Computed values

crystal; symmetry; method; remark; result
InAl3SbAs3; P3m1; HSE06; -; "conventional cell volume 205.9 Å³; number of formula units Z 1; volume per atom 25.74 Å³"
Y8Cu3Au3Zn2; I4/mmm; r2SCAN+rVV10; -; conventional cell volume (32 atoms) 699.1 Å³
Nb2Si2Ge3C; Fmm2; PBE; -; "conventional cell volume (32 atoms) 568.0 Å³; volume per atom 17.75 Å³"
PuSi3; Pm-3m; PBEsol; not the ground state; "conventional cell volume (Z = 1) 63.37 Å³; volume per atom 15.84 Å³"
LaPdGe2Sn; I4mm; r²SCAN; -; "conventional cell volume 221.5 Å³; number of atoms in the cell 10"
Zr3Au5; P4/mmm; r²SCAN; -; conventional cell volume (Z = 1) 152.7 Å³
WC-type molybdenum mononitride; -; PBE; -; "conventional cell volume 20.57 Å³; number of atoms in the cell 2"
H3AlO3; P212121; PBE; -; "conventional cell volume 192.4 Å³; number of atoms in the cell 28; volume per atom 6.870 Å³"
In4Sb3As; Pm-3m; SCAN+rVV10; -; "conventional cell volume 210.7 Å³; number of formula units Z 1; volume per atom 26.33 Å³"
Y2NCl2; P-3m1; r2SCAN+D4; -; "conventional cell volume (Z = 1) 103.0 Å³; volume per atom 20.61 Å³"
SnGeO4; Pmn21; PBEsol; -; "conventional cell volume 129.5 Å³; number of formula units Z 2; volume per atom 10.79 Å³"
CaMn2C2; I4/mmm; r²SCAN; -; "conventional cell volume 124.4 Å³; number of formula units Z 2"
SmCoGa2; Cmmm; r²SCAN; -; "conventional cell volume 297.3 Å³; number of formula units Z 4"
Cs23AlTh12Se36; Cm; HSEsol; -; conventional cell volume (144 atoms) 5304 Å³
Hf4Se5S3; Pm; vdW-DF2; -; "conventional cell volume 324.9 Å³; number of formula units Z 1"
GaAl4N5; I4/m; PET-MAD-S 1.6 (machine-learned potential); -; "conventional cell volume 169.6 Å³; number of atoms in the cell 20; volume per atom 8.478 Å³"